Calculated properties

PET-OMat (a learned potential that was trained on PBE), at its own relaxed structure and not DFT's run on Sn2Ir (Fm-3m, No. 225) finished: unit-cell volume (Z = 4) = 266.0 Å³, volume per atom = 22.17 Å³
GGA-PBE run on In4BSb5 (Cm) finished: unit-cell volume = 643.1 Å³, number of atoms in the cell = 20
PET-MAD-S 1.6 (machine-learned potential) run on SnCdPb2S4 (P4mm, No. 99) finished: unit-cell volume = 198.9 Å³, number of atoms in the cell = 8
r2SCAN+rVV10 run on C6H2N6O2 (P21/c, No. 14) finished: unit-cell volume (Z = 2) = 324.2 Å³
SevenNet-l3i5 (machine-learned potential) run on Mg2SnGeO6 (R3) finished: unit-cell volume (hexagonal axes) = 327.1 Å³, number of atoms in the cell = 30
r²SCAN run on AgMgAcP2 (P3m1, No. 156) finished: unit-cell volume = 117.3 Å³, number of atoms in the cell = 5
r²SCAN run on Rh3NbMg2 (P4/mmm, No. 123) finished: unit-cell volume (6 atoms) = 92.16 Å³
WC run on AlAgAuY (F-43m, No. 216) finished: unit-cell volume (Z = 4) = 306.5 Å³, volume per atom = 19.16 Å³
r²SCAN run on InAgK2F6 (R-3, No. 148) finished: unit-cell volume (hexagonal axes) = 499.5 Å³, number of atoms in the cell = 30
r2SCAN+rVV10 run on BaK5H2 (P-3m1, No. 164) finished: unit-cell volume = 380.6 Å³, number of formula units Z = 1
GGA-PBEsol run on Zr2NbO6 (P-3m1, No. 164) finished: unit-cell volume (9 atoms) = 94.68 Å³
r²SCAN run on Ni4Pd3Ge4Si (I4mm, No. 107) finished: unit-cell volume (24 atoms) = 329.7 Å³
r2SCAN+U+rVV10 run on V2O5 (C2/m, No. 12) finished: unit-cell volume (Z = 2) = 173.0 Å³, volume per atom = 12.36 Å³
r²SCAN run on α-ThC2 finished: unit-cell volume (Z = 4) = 188.0 Å³
GGA-PBEsol run on Ti4SnN2O (P-6m2) finished: unit-cell volume = 94.15 Å³, number of formula units Z = 1
HSE run on IrTi3 (Fm-3m, No. 225) (remark: doubtful: the cells may be in different spin or electronic states, so their differences needn't come from the stated change) finished: unit-cell volume = 243.8 Å³, number of atoms in the cell = 16